Calculated properties

crystal, symmetry, system, functional, remark, result, lab value
rutile MnF2, P42/mnm, -, optB86b-vdW, -, longitudinal speed of sound 5.69 km/s; transverse speed of sound 2.61 km/s; Debye temperature 360 K, "longitudinal speed of sound 5.742 km/s (rutile, 293 K, Hill average of single-crystal constants, pulse ultrasonic), transverse speed of sound 2.841 km/s (rutile, 300 K, Hill average of single-crystal constants, pulse ultrasonic), Debye temperature 367 K (rutile type, derived from elastic constants)"
Sr5NbN5, Pbcm, -, r²SCAN, -, highest polar longitudinal frequency 775 cm-1, -
cubic ScB12(110)/tetragonal InGaAs2(100) [zincblende (110)] stack, -, -, r2SCAN+rVV10, -, shortest distance across 2.03 Å; interface dipole 0.95 eV, -
Tutton salt Tl2Zn(SO4)2·6H2O, -, "(100) facet, top layer O, then O and TlH, from the bulk band edges", r²SCAN, -, surface electron affinity 1.91 eV, -
CoCsNpS3, Cmcm, -, r2SCAN+rVV10, -, hole mass (along c) 1.0 m_e; hole mass (along a) 4.2 m_e, -
CoPd3Si8, Pm-3m, -, SevenNet-0 (machine-learned potential), -, shear modulus (Hill average) 19.50 GPa; Young's modulus (Hill average) 55.65 GPa; elastic constant C11 154.4 GPa; elastic constant C12 113.2 GPa; elastic constant C44 18.80 GPa; Poisson's ratio (Hill average) 0.427, -
RbRuF6, R-3m, -, r²SCAN, -, formation energy -2.39 eV per atom, -
CdTe(110) covered by Hf2Ga, -, -, r²SCAN, -, interface energy 0.44 J/m², -
Mg4B6O12Se, I-43m, -, r²SCAN, -, bulk modulus 174 GPa, -
AtFeO2Sb, P21/m, -, r2SCAN+rVV10, -, energy above hull 201 meV/atom; density 6.44 g/cm³; formation energy with spin-orbit coupling -0.932 eV/atom, -
Ga3N5Sr3, P-1, -, HSE06, -, calculated band gap 2.56 eV, -
ordered Zr2Si0.5Sn0.5, I422, -, PBEsol, -, lowest optical phonon at the zone centre (negative if imaginary) 107.6 cm⁻¹; resistivity from phonons at 300 K (in the basal plane) 36.31 μΩ cm; resistivity from phonons at 300 K (along c) 17.17 μΩ cm; electron-phonon coupling constant λ 0.226; electrons' mean free path at 300 K 8.185 nm, -
In4Mn2Sc, I4/mmm, -, PBEsol+DMFT, -, largest lasting moment of a d shell in the paramagnet 3.438 μB; largest instantaneous moment of a d shell 3.604 μB, -
C20H44Li2N4, P-1, -, r2SCAN+rVV10, -, elastic constant (C45) -0.5 GPa; elastic constant (C46) -0.7 GPa; elastic constant (C56) 2.3 GPa, -
CaNi4Ga4, P42/nmc, -, r²SCAN, -, interband ε2 (0.5 eV) 59; interband ε2 (0.75 eV) 39; interband ε2 (1 eV) 32; interband ε2 (1.25 eV) 25; interband ε2 (1.5 eV) 20; interband ε2 (2 eV) 13, -
GaGeMoO6, P42nm, -, r2SCAN+U, -, rms displacement along one axis at 298 K (Ga) 0.059 Å; rms displacement along one axis at 298 K (Ge) 0.054 Å; rms displacement along one axis at 298 K (Mo) 0.050 Å; rms displacement along one axis at 298 K (O) 0.065 Å, -
Ge6NbZr2, C222, -, r²SCAN, -, absorption of a small sphere in water (400 to 700 nm) 9.8 μm²/μm³; absorption of a small sphere in water (700 to 1350 nm) 3.8 μm²/μm³, -
Ba2BiInS5, Cmc21, vacancy on the indium sublattice, r2SCAN+rVV10 with HSE06 band edges, further charges may be stable, transition level above valence band (+3/+1) 0.42 eV; transition level below conduction band (+3/+1) 1.86 eV; transition level above valence band (+1/-1) 0.91 eV; transition level below conduction band (+1/-1) 1.36 eV; transition level above valence band (-1/-3) 1.26 eV; transition level below conduction band (-1/-3) 1.02 eV, -
GeO14Si3Y4, Pm, -, PBEsol, -, electron effective mass 0.57 electron masses, -
Cd2HgS4Zn, P-4m2, -, Stillinger-Weber (force field), -, shear modulus (Hill average) 32.08 GPa; Young's modulus (Hill average) 83.31 GPa; elastic constant C11 123.1 GPa; elastic constant C12 37.12 GPa; elastic constant C13 49.36 GPa; elastic constant C33 102.6 GPa, -
BiIn2O8Ta, Cmmm, -, r²SCAN, -, "electrons per atom (filled shells, Bi 6s) 1.0; band centre from the valence band top (filled shells, Bi 6s) -9.01 eV; electrons per atom (filled shells, Bi 6p) 1.1; band centre from the valence band top (filled shells, Bi 6p) -4.29 eV; electrons per atom (filled shells, In 5s) 0.5; band centre from the valence band top (filled shells, In 5s) -4.99 eV", -
C9H13Cl2N3O4PtS, P-1, -, r2SCAN+rVV10, -, electron density of states mass 9.2 m_e; effective density of conduction states at 300 K 6.9e+20 per cm³; distance to the next conduction band 0.07 eV; hole mass 15 m_e; hole density of states mass 8.8 m_e; effective density of valence states at 300 K 6.5e+20 per cm³, -
Ge3SeTe2, Pmmn, -, r2SCAN with spin–orbit coupling, "The undoped crystal's own electrons and holes change the coefficient by 10 μV/K or more up to 10¹⁹ per cm³ at 600 K and up to 10²⁰ at 900 K, and the second set's often at heavier doping and lower temperature too. Those values hang on the gap, and on giving electrons and holes the same relaxation time. r2SCAN usually makes a gap too narrow. HSE06 gives these bands a gap of 0.44 eV", "undoped conductivity over relaxation time (a, 300 K) 0.061 ×10¹⁸ per Ω m s; undoped conductivity over relaxation time (a, 600 K) 2.0 ×10¹⁸ per Ω m s; undoped conductivity over relaxation time (a, 900 K) 8.2 ×10¹⁸ per Ω m s; undoped conductivity over relaxation time (b, 600 K) 1.1 ×10¹⁸ per Ω m s; undoped conductivity over relaxation time (b, 900 K) 5.6 ×10¹⁸ per Ω m s", -
Ni3W, P63/mmc, +3.6% isotropic strain within the (11-20) plane, v2-sregTM, -, density of states within about 0.2 eV of the Fermi level 0.892 states/eV per atom, -